{"formula": "W2MoN3", "sg": "No. 187", "xc": "r²SCAN", "volume of the unit cell [Å³]": 61.42, "number of formula units Z": 1}
{"formula": "Y2FeCo", "sg": "Amm2", "xc": "r²SCAN", "unit-cell volume (Z = 2) [Å³]": 170.9, "volume per atom [Å³]": 21.36}
{"formula": "half-Heusler DyNiSb", "xc": "r2SCAN0", "conventional cell volume [Å³]": 247.9, "number of atoms in the cell": 12}
{"formula": "CaNiIn2O5", "sg": "C2/m", "xc": "r2SCAN+U", "unit-cell volume (Z = 4) [Å³]": 428.8, "volume per atom [Å³]": 11.91}
{"formula": "NiAgIn4", "sg": "No. 123", "xc": "PET-OMat-S (machine-learned potential)", "unit cell volume [Å³]": 135.0, "number of atoms in the cell": 6}
{"formula": "BaSr(O2)2", "sg": "P4/mmm", "xc": "r2SCAN+rVV10", "conventional cell volume [Å³]": 90.78, "number of formula units Z": 1}
{"formula": "Mg3Mn4ScTi4O16", "sg": "No. 10", "xc": "r²SCAN", "cell volume (Z = 1) [Å³]": 313.0, "volume per atom [Å³]": 11.18}
{"formula": "Co4Ga", "sg": "R-3m", "xc": "r²SCAN", "unit-cell volume (hexagonal axes, Z = 3) [Å³]": 170.9}
{"formula": "CsPtO6I", "sg": "No. 149", "xc": "r²SCAN", "volume of the conventional unit cell [Å³]": 160.2, "number of formula units Z": 1}
{"formula": "Al2B2P3As", "sg": "P3m1", "xc": "PET-OMAD-S (machine-learned potential)", "unit-cell volume [Å³]": 129.2, "number of atoms in the cell": 8}
{"formula": "BiSbSe2Te", "sg": "No. 160", "xc": "PBE+D3(BJ)", "unit cell volume (hexagonal axes) [Å³]": 433.3, "number of formula units Z": 3, "volume per atom [Å³]": 28.88}
{"formula": "NiH", "sg": "P63/mmc", "xc": "r²SCAN", "cell volume [Å³]": 24.88, "number of atoms in the cell": 4}